According to HISS, ScMn2In4 (I4/mmm) has a unit-cell volume (Z = 2) of 307.4 Å³ and a volume per atom of 21.96 Å³.
According to GGA-PBEsol, zinc-blende AlAs (F-43m) (remark: doubtful) has a unit-cell volume (8 atoms) of 183.4 Å³.
At the r²SCAN level, Cu2NpRuO8 (Cmmm) shows a unit-cell volume (Z = 2) of 263.8 Å³.
According to CHGNet 0.3.0+D3(BJ) (machine-learned potential), CsGdTe4 (P4/nbm) has a unit-cell volume (Z = 2) of 425.6 Å³.
According to rev-vdW-DF2, Ta4MoSe10 (P-3m1) has a unit-cell volume of 320.4 Å³ and a number of atoms in the cell of 15.
At the PET-OMat-S+D3(BJ) (machine-learned potential) level, Ag2GeTe3 (Cmc21) shows a unit-cell volume of 737.1 Å³ and a number of formula units Z of 4.
At the r²SCAN level, Sc3IrC4 (C2/m) shows a unit-cell volume (Z = 4) of 371.5 Å³ and a volume per atom of 11.61 Å³.
At the GGA-PBE level, Cs2LiGaCl6 (R-3m) shows a unit-cell volume (hexagonal axes) of 1707 Å³, a number of formula units Z of 6 and a volume per atom of 28.46 Å³.
According to r2SCAN+U, K3Ni2IO9 (P63/mmc) has a unit-cell volume (30 atoms) of 435.9 Å³.
At the GGA-PBEsol level, MnCo5As (P4/mmm) (remark: doubtful) shows a unit-cell volume (7 atoms) of 78.47 Å³.
At the GGA-PBEsol level, Ba2AuAg3Pb4 (P-4m2) shows a unit-cell volume (Z = 1) of 276.7 Å³.
At the HISS+SOC level, TiPt3Cu2 (Cmmm) shows a unit-cell volume (12 atoms) of 166.1 Å³.